| Formula | Symmetry | Method | Remark | Result |
|---|---|---|---|---|
| SnGeO4 | I-4m2 | r²SCAN | - | unit-cell volume 144.6 Å³; number of formula units Z 2 |
| SrTi(PO4)2 | C2/c | r²SCAN | - | cell volume (Z = 4) 623.0 Å³ |
| Fe-Co-Ni compound Fe₂CoNi₂ | R3̄m | GGA-PBEsol | - | unit cell volume (hexagonal axes) 160.7 Å³; number of atoms in the cell 15 |
| La₂N₃H₃ | Fddd | r²SCAN | - | volume of the conventional unit cell 1871 Å³; number of formula units Z 16 |
| SnGe₂O₆ | C2/c | r²SCAN | - | unit cell volume (36 atoms) 478.4 Å³; volume per atom 13.29 Å³ |
| LiSc(CN₂)₂ | C2/m | GGA-PBEsol | - | unit cell volume (Z = 2) 178.6 Å³ |
| Na₂Ti₂Ge₂O | I4/mmm | r²SCAN | - | unit cell volume 257.0 Å³; number of formula units Z 2; volume per atom 18.36 Å³ |
| tungsten molybdenum sulfide WMoS₄ | Pc | HSE06+D3 | - | cell volume V 214.3 Å³; number of formula units Z 2 |
| hexagonal GeSb2Te4 | R-3m | rev-vdW-DF2 | - | cell volume (hexagonal axes) 653.0 Å³; number of formula units Z 3; volume per atom 31.09 Å³ |
| Hg₃NI₃ | Pm | PET-OMat-S (machine-learned potential) | - | unit cell volume 232.3 Å³; number of formula units Z 1; volume per atom 33.19 Å³ |
| Ga2TeSSe | Cc | PBEsol+D3(BJ) | - | volume of the conventional unit cell 529.9 Å³; number of formula units Z 4; volume per atom 26.50 Å³ |
| BaCrNiAs2 | I-4m2 | r²SCAN | doubtful | conventional cell volume (10 atoms) 210.9 Å³; volume per atom 21.09 Å³ |
| MgPt6Al | P4/mmm | HSE03+SOC | - | conventional cell volume (8 atoms) 118.6 Å³ |
| zinc-blende aluminium phosphide | F4̄3m | GFN1-xTB (tight binding) | - | unit cell volume 172.0 Å³; number of atoms in the cell 8 |
| ordered Cd₀.₆Zn₀.₄Se | R3m | r²SCAN | - | volume of the unit cell (hexagonal axes, 30 atoms) 790.9 Å³; volume per atom 26.36 Å³ |
| TaSnS₂Se₂ | P3m1 | r2SCAN+D3(BJ) | - | volume of the conventional unit cell (6 atoms) 133.9 Å³ |
| silver sulfide Ag₂S₃ | Immm | r²SCAN | - | unit cell volume (10 atoms) 193.7 Å³; volume per atom 19.37 Å³ |
| Ca₈N₂P₂TeSe | Amm2 | GGA-PBEsol | - | unit cell volume 638.7 Å³; number of formula units Z 2 |
| α-Mn-type Ti₅Re₂₄ | - | r²SCAN | - | unit cell volume (58 atoms) 883.3 Å³ |
| In₂SbP | I4̄2d | r2SCAN+rVV10 | - | cell volume V 475.0 Å³; number of formula units Z 4 |
| HfSiO₄ (hafnium orthosilicate) | R3̄m | GGA-PBE | - | unit cell volume (hexagonal axes) 815.8 Å³; number of atoms in the cell 36 |
| Ru4NiPd3Si4 | I-42m | r²SCAN | doubtful | unit cell volume 327.9 Å³; number of formula units Z 2; volume per atom 13.66 Å³ |
| Ba-Ca-Pd compound BaCa₃Pd | Pm3̄m | mBEEF | - | cell volume V (Z = 1) 201.7 Å³ |
| niobium molybdenum sulfide NbMoS₄ | P6̄m2 | GFN1-xTB (tight binding) | doubtful: it relaxed to a cell whose proportions differ from the given one's by over 8% | cell volume V 99.62 Å³; number of formula units Z 1 |